First-principles data

formula & space group & theory & result \\
\hline
Ba2FeI6 & Fm-3m & PBE & volume of the conventional unit cell (36 atoms) 1362 Å³ \\
InB5N6 & P3m1 & PBE & cell volume (Z = 1) 89.40 Å³ \\
Mg2PdO3 & Immm & PBEsol & cell volume V 120.2 Å³; number of formula units Z 2 \\
Er2Rh2Th2HfO12 & C2/m & r²SCAN & volume of the unit cell (38 atoms) 494.0 Å³; volume per atom 13.00 Å³ \\
InGaN2 & P-4m2 & PET-OMAD-S (machine-learned potential) & unit cell volume 53.38 Å³; number of formula units Z 1 \\
FeMnSe3 & Cmc21 & PBEsol & conventional cell volume 319.4 Å³; number of atoms in the cell 20 \\
WB2 (tungsten diboride) & R-3m & r²SCAN & unit cell volume (hexagonal axes) 86.02 Å³; number of atoms in the cell 9 \\
Pd2InSe3 & P-3m1 & r²SCAN & cell volume (Z = 2) 254.2 Å³ \\
PtBi2SnO6 & R3 & LDA & unit cell volume (hexagonal axes, 30 atoms) 417.7 Å³ \\
Sn2SeTe & R-3m & PBE & cell volume V (hexagonal axes, 12 atoms) 370.8 Å³ \\
Hf9N10H2 & P-3m1 & r²SCAN & volume of the conventional unit cell 234.4 Å³; number of atoms in the cell 21 \\
Tm2Co15Al2 & R-3m & PBE & unit-cell volume (hexagonal axes, 57 atoms) 725.0 Å³; volume per atom 12.72 Å³ \\
Pd7Li & Fm-3m & PBEsol & unit cell volume 455.7 Å³; number of atoms in the cell 32 \\
Nb10SnPb & C2/m & r²SCAN & unit cell volume (Z = 2) 448.5 Å³ \\
BaCaAuAg & F-43m & LDA & unit cell volume (Z = 4) 421.8 Å³ \\
HfGe2 (hafnium digermanide) & P6222 & r2SCAN+SOC & volume of the unit cell 158.0 Å³; number of atoms in the cell 9 \\